First-principles data

Within r²SCAN, Ga3GeV12 [Pmmm, orthorhombic] is found to have a field gradient Vzz (Ge) of 0.77 ×10²¹ V/m², a field gradient's asymmetry (Ge) of 0.86, a quadrupole coupling size (Ge) of 3.65 MHz and a highest NQR line (Ge) of 0.570 MHz.
CoIr5Ti6 [Cmmm, orthorhombic] was studied in r²SCAN, where its field gradient Vzz (Co) equals 4.62 ×10²¹ V/m², its field gradient's asymmetry (Co) equals 0.04, its quadrupole coupling size (Co) equals 46.9 MHz and its highest NQR line (Co) equals 10.0 MHz.
Al3Ge2Mg3Rh [P-62m, hexagonal] was studied in r²SCAN, where its field gradient Vzz (Mg) equals -0.84 ×10²¹ V/m², its field gradient's asymmetry (Mg) equals 0.17, its quadrupole coupling size (Mg) equals 4.06 MHz, its highest NQR line (Mg) equals 1.21 MHz, its field gradient Vzz (Rh) equals 5.47 ×10²¹ V/m² and its field gradient's asymmetry (Rh) equals 0.00.
Within r²SCAN, Ag2In4Y3 [C2/m, monoclinic] is found to have a field gradient Vzz (Ag) of 11.8 ×10²¹ V/m² and a field gradient's asymmetry (Ag) of 0.12.
Within r²SCAN, NiCuGa4 [I4/mcm] is found to have a field gradient Vzz (Ni) of -1.36 ×10²¹ V/m², a field gradient's asymmetry (Ni) of 0.00, a quadrupole coupling size (Ni) of 5.32 MHz, a highest NQR line (Ni) of 2.66 MHz, a field gradient Vzz (Cu) of -4.58 ×10²¹ V/m² and a field gradient's asymmetry (Cu) of 0.00.
Ga2Ni3Pt [Cmmm, orthorhombic] was studied in r²SCAN, where its field gradient Vzz (Ga) equals -1.43 ×10²¹ V/m², its field gradient's asymmetry (Ga) equals 0.23, its quadrupole coupling size (Ga) equals 5.91 MHz and its highest NQR line (Ga) equals 2.98 MHz.
Na3YSc2Te6 [C2/m] was studied in r²SCAN+rVV10, where its field gradient Vzz (Y) equals 0.051 ×10²¹ V/m², its field gradient's asymmetry (Y) equals 0.31, its field gradient Vzz (Sc) equals -0.37 ×10²¹ V/m², its field gradient's asymmetry (Sc) equals 0.04, its quadrupole coupling size (Sc) equals 1.97 MHz and its highest NQR line (Sc) equals 0.422 MHz.
Within r²SCAN+U, CrNiO6Sb [P4_2nm, tetragonal] is found to have a field gradient Vzz (Ni) of -2.65 ×10²¹ V/m², a field gradient's asymmetry (Ni) of 0.10, a quadrupole coupling size (Ni) of 10.4 MHz, a highest NQR line (Ni) of 5.20 MHz, a field gradient Vzz (Cr) of 5.97 ×10²¹ V/m² and a field gradient's asymmetry (Cr) of 0.73.
Within r²SCAN, N2Sr [C2/c, monoclinic] is found to have a field gradient Vzz (Sr) of 4.53 ×10²¹ V/m², a field gradient's asymmetry (Sr) of 0.35, a quadrupole coupling size (Sr) of 33.4 MHz, a highest NQR line (Sr) of 5.52 MHz, a field gradient Vzz (N) of 1.19 ×10²¹ V/m² and a field gradient's asymmetry (N) of 0.31.
Within r²SCAN+rVV10, NY2 [P-3m1, trigonal] is found to have a field gradient Vzz (Y) of -1.12 ×10²¹ V/m², a field gradient's asymmetry (Y) of 0.00, a field gradient Vzz (N) of 0.17 ×10²¹ V/m², a field gradient's asymmetry (N) of 0.00, a quadrupole coupling size (N) of 0.083 MHz and a highest NQR line (N) of 0.062 MHz.
Within r²SCAN+rVV10, C10H14N8NiO2 [C2/m, monoclinic] is found to have a field gradient Vzz (Ni) of 1.53 ×10²¹ V/m², a field gradient's asymmetry (Ni) of 0.68, a quadrupole coupling size (Ni) of 6.01 MHz, a highest NQR line (Ni) of 3.23 MHz, a field gradient Vzz (O) of -11.0 ×10²¹ V/m² and a field gradient's asymmetry (O) of 0.78.
Ag2Al10Sr [Fmmm, orthorhombic] was studied in r²SCAN, where its field gradient Vzz (Sr) equals -0.42 ×10²¹ V/m², its field gradient's asymmetry (Sr) equals 0.88, its quadrupole coupling size (Sr) equals 3.08 MHz, its highest NQR line (Sr) equals 0.480 MHz, its field gradient Vzz (Ag) equals -3.97 ×10²¹ V/m² and its field gradient's asymmetry (Ag) equals 0.53.